At the r2SCAN level, Pd2SiGe2 [Cm] shows a cell volume per atom of 17.6 Å³ per atom.